According to r2SCAN meta-GGA, orthorhombic Al3 Cu1 Rh4 (Pmmm) (at 1.5 GPa) has a distance from Rh to its farthest first-shell neighbor of 2.989 angstrom and a ΔV/V of -0.689 %.